Simulation summary

GaPd3 (space group P6_3/mmc, No. 194); DFT-PBE; unit cell volume 121.0 Å³; number of atoms in the cell 8